DFT results

At the r²SCAN+rVV10 level, copper manganese telluride (CuMnTe4) (P2_1/c) shows an average volume of copper atoms by Bader partitioning of 14.0 Å³, an average volume of manganese atoms by Bader partitioning of 13.6 Å³ and an average volume of tellurium atoms by Bader partitioning of 31.2 Å³.

At the r²SCAN+rVV10 level, lanthanum aluminum telluride (LaAlTe3) (C2/m) shows an average volume of lanthanum atoms by Bader partitioning of 24.2 Å³, an average volume of aluminum atoms by Bader partitioning of 8.5 Å³ and an average volume of tellurium atoms by Bader partitioning of 43.7 Å³.

According to r2SCAN, Mg4AuGa intermetallic (P4/mmm) has an average volume of magnesium atoms by Bader partitioning of 8.1 Å³, an average volume of gold atoms by Bader partitioning of 50.5 Å³ and an average volume of gallium atoms by Bader partitioning of 49.1 Å³.

According to r²SCAN+rVV10, K3ScNp2Te6 (C2/m) has an average volume of potassium atoms by Bader partitioning of 22.3 Å³, an average volume of scandium atoms by Bader partitioning of 12.4 Å³, an average volume of neptunium atoms by Bader partitioning of 23.9 Å³ and an average volume of tellurium atoms by Bader partitioning of 49.3 Å³.

At the r2SCAN level, lanthanum gold carbide (La6Au2C) (P2_1/c) shows an average volume of lanthanum atoms by Bader partitioning of 29.1 Å³, an average volume of gold atoms by Bader partitioning of 38.7 Å³ and an average volume of carbon atoms by Bader partitioning of 17.8 Å³.

At the r2SCAN level, calcium ruthenium iridium oxide (Ca2RuIrO6) (C2/m) shows an average volume of calcium atoms by Bader partitioning of 10.7 Å³, an average volume of ruthenium atoms by Bader partitioning of 10.9 Å³, an average volume of iridium atoms by Bader partitioning of 12.2 Å³ and an average volume of oxygen atoms by Bader partitioning of 11.3 Å³.

According to r2SCAN, La3BC2F2 (Pnma) has an average volume of lanthanum atoms by Bader partitioning of 22.2 Å³, an average volume of boron atoms by Bader partitioning of 12.3 Å³, an average volume of carbon atoms by Bader partitioning of 17.0 Å³ and an average volume of fluorine atoms by Bader partitioning of 14.2 Å³.

At the r2SCAN level, YMg2ZnSn2 intermetallic (Pmc2_1) shows an average volume of yttrium atoms by Bader partitioning of 17.6 Å³, an average volume of magnesium atoms by Bader partitioning of 8.5 Å³, an average volume of zinc atoms by Bader partitioning of 19.9 Å³ and an average volume of tin atoms by Bader partitioning of 42.9 Å³.

According to r²SCAN+rVV10, yttrium aluminum telluride (Y3AlTe) (C2/m) has an average volume of yttrium atoms by Bader partitioning of 21.1 Å³, an average volume of aluminum atoms by Bader partitioning of 36.5 Å³ and an average volume of tellurium atoms by Bader partitioning of 43.8 Å³.

According to r2SCAN, La4O4Se2S (Amm2) has an average volume of lanthanum atoms by Bader partitioning of 19.8 Å³, an average volume of oxygen atoms by Bader partitioning of 14.4 Å³, an average volume of selenium atoms by Bader partitioning of 30.8 Å³ and an average volume of sulfur atoms by Bader partitioning of 29.6 Å³.

At the r2SCAN level, LaPdAgAl2 intermetallic (P4/nmm) shows an average volume of lanthanum atoms by Bader partitioning of 22.8 Å³, an average volume of palladium atoms by Bader partitioning of 25.9 Å³, an average volume of silver atoms by Bader partitioning of 29.9 Å³ and an average volume of aluminum atoms by Bader partitioning of 12.2 Å³.

According to r²SCAN+rVV10, C12H14AgN3O3S (Pc) has an average volume of silver atoms by Bader partitioning of 22.0 Å³, an average volume of carbon atoms by Bader partitioning of 9.6 Å³, an average volume of oxygen atoms by Bader partitioning of 17.5 Å³, an average volume of nitrogen atoms by Bader partitioning of 13.1 Å³, an average volume of hydrogen atoms by Bader partitioning of 5.8 Å³ and an average volume of sulfur atoms by Bader partitioning of 5.0 Å³.